Calculated properties

[r2SCAN meta-GGA] BaZrO3 (R-3): conventional cell volume (hexagonal axes, 30 atoms) = 491.7 Å³
[MACE-MPA-0 (machine-learned potential)] Au5CuBi4 (I4): conventional cell volume = 466.5 Å³, number of formula units Z = 2
[DFT-LDA] V6Zn2C (I4/mmm): conventional cell volume (18 atoms) = 216.6 Å³
[r2SCAN meta-GGA] Cd4S3Te (P-4m2): conventional cell volume (8 atoms) = 220.9 Å³
[r2SCAN meta-GGA] Ta2MnCo3 (R-3m): conventional cell volume (hexagonal axes) = 230.9 Å³, number of atoms in the cell = 18
[r2SCAN+rVV10] CsOsCl6 (F-43m): conventional cell volume (32 atoms) = 1010 Å³
[PET-MAD-S 1.6 (machine-learned potential)] Cu2O (Pn-3m): conventional cell volume = 76.31 Å³, number of formula units Z = 2, volume per atom = 12.72 Å³
[r2SCAN meta-GGA] MnCd (Pm-3m) (remark: not the ground state): conventional cell volume (2 atoms) = 36.49 Å³